We ran r2SCAN meta-GGA on tetragonal YCo<sub>4</sub>Sb<sub>2</sub> (space group P4<sub>2</sub>/mnm) and found that its formation energy is -0.20 eV per atom. We ran r2SCAN meta-GGA on orthorhombic BaPt<sub>2</sub>Ge (space group Pmmn) and found that its width of hyperbolic range is 0.10 eV and its mean interband ε2 from 800 to 2500 nm is 20. When trigonal Pt<sub>3</sub>Cu<sub>2</sub> (space group P-3m1) is calculated with r2SCAN meta-GGA, the states at the Fermi level per eV per atom of its element (Pt 5d) is 0.85 and the states at the Fermi level per eV per atom of its element (Cu 3d) is 0.32. We ran DFT (PBEsol) on orthorhombic Al<sub>2</sub>STe<sub>2</sub> (space group Imm2) and found that its volume is 28.4 Å³ per atom. When tetragonal Cu<sub>3</sub>Ag (space group I4/mmm) is calculated with HSE12, the density of states within about 0.2 eV of the Fermi level is 0.218 states/eV per atom and the mean Fermi velocity is 14.66 10⁵ m/s. We ran r2SCAN meta-GGA on tetragonal Sc<sub>4</sub>MnZn<sub>3</sub> (space group P4/mmm) and found that its interband ε2 (0.5 eV) is 39, its interband ε2 (0.75 eV) is 28, its interband ε2 (1 eV) is 19, its interband ε2 (1.25 eV) is 15, its interband ε2 (1.5 eV) is 12 and its interband ε2 (2 eV) is 13. We ran r2SCAN+rVV10 on monoclinic Ba<sub>3</sub>Sc<sub>2</sub>Sb<sub>4</sub> (space group C2/m) and found that its mean Bader charge (Ba) is 1.32 e, its mean Bader charge (Sc) is 1.53 e and its mean Bader charge (Sb) is -1.75 e. We ran HISS on tetragonal Hf<sub>8</sub>Rh<sub>2</sub>AgAu (space group I4/mmm) and found that its computed band gap is 0.00 eV. When an As-on-Si substitution (site 5 of 8) in orthorhombic GeSi<sub>8</sub>C (space group Imm2) (1 out of 40) is calculated with OFR2, the density of states within about 0.4 eV of the Fermi level is 0.135 states/eV per atom. We ran r2SCAN meta-GGA on Ga3AlN4 (space group P-43m) (at 300 K) and found that its frequency below which heat is carried in 100 nm grains (50%) is 144 cm-1 and its frequency below which heat is carried in 100 nm grains (90%) is 239 cm-1. When Mg2SnSiP4 (space group I-4) is calculated with HSE06 hybrid DFT, the lowest optical phonon at the zone centre (negative if imaginary) is 110.7 cm⁻¹. When cubic PdSi<sub>64</sub> (space group P-43m) is calculated with r2SCAN meta-GGA, the shear modulus is 63 GPa and the Young's modulus is 156 GPa.